HfReSi in P-62m, #189 | r²SCAN | rms group velocity of electrons at the Fermi energy: 3.95 10⁵ m/s | plasma frequency ωp along a: 1.80 eV | Drude plasma frequency for E ∥ b: 1.80 eV | plasma frequency ωp along c: 3.19 eV
ZrNbN2 in P6_3/mmc, #194 | r²SCAN | rms group velocity of electrons at the Fermi energy: 4.52 10⁵ m/s | plasma frequency ωp along a: 4.58 eV | Drude plasma frequency for E ∥ b: 4.58 eV | plasma frequency ωp along c: 5.45 eV | largest plasma frequency divided by the smallest: 1.19
LiGa4GeO8 in F-43m, #216 | r²SCAN | rms group velocity of electrons at the Fermi energy: 4.68 10⁵ m/s | plasma frequency ωp along a: 2.45 eV | Drude plasma frequency for E ∥ b: 2.45 eV | plasma frequency ωp along c: 2.45 eV
RhAuSn2 in P-3m1, #164 | r²SCAN | rms group velocity of electrons at the Fermi energy: 9.80 10⁵ m/s | plasma frequency ωp along a: 7.69 eV | Drude plasma frequency for E ∥ b: 7.69 eV | plasma frequency ωp along c: 5.01 eV